Computed values

Q: What does PBEsol give for BaAg2HfSeS3 (space group P1)?
A: The volume of the unit cell (Z = 1) is 197.5 Å³.

Q: What does r2SCAN+rVV10 give for GeSi2Te5 (space group C2/m)?
A: The volume of the unit cell is 1030 Å³ and the number of atoms in the cell is 32.

Task: estimate the r²SCAN result for GaScAl2N4 (space group Cm).
Answer: volume of the unit cell 149.8 Å³ and number of formula units Z 2

Q: What does LDA give for MgAg2SnSe4 (space group I-42m)?
A: The volume of the unit cell is 424.1 Å³ and the number of formula units Z is 2.

Task: estimate the MACE-MPA-0 (machine-learned potential) result for HfZr2SnO8 (space group P-4m2).
Answer: volume of the unit cell 139.8 Å³, number of atoms in the cell 12 and volume per atom 11.65 Å³

Q: What does HSE06+D3 give for Zn2MnO3 (space group Cmc2_1)?
A: The volume of the unit cell is 289.9 Å³ and the number of atoms in the cell is 24.

Task: estimate the r²SCAN result for Sr2PdAmO6 (space group P2_1/c).
Answer: volume of the unit cell (20 atoms) 275.8 Å³

Task: estimate the MACE-MPA-0 (machine-learned potential) result for Ga3NSb2 (space group F222) (remark: doubtful: it relaxed to a cell whose proportions differ from the given one's by over 8%).
Answer: volume of the unit cell (24 atoms) 531.9 Å³

Task: estimate the HSE06 result for Ti3SnN (space group Cmcm).
Answer: volume of the unit cell 294.9 Å³ and number of formula units Z 4

Q: What does MACE-MPA-0 (machine-learned potential) give for NbRe2 (space group P-3m1)?
A: The volume of the unit cell is 49.67 Å³ and the number of atoms in the cell is 3.

Q: What does r2SCAN+rVV10 give for Sn3Sb2Se6 (space group P-31m)?
A: The volume of the unit cell (11 atoms) is 312.3 Å³.

Q: What does AM05 give for Ba2PtCu (space group Amm2)?
A: The volume of the unit cell (Z = 2) is 236.2 Å³.